triclinic Sc₄Nb₃Sb(PO₄)₈(SO₄)₄ (P1) / r2SCANh / total spin moment: 0.00 μB per formula unit
L12 FePt₃ (Pm-3m) / LDA (remark: not the ground state) / total spin moment: 3.93 μB per formula unit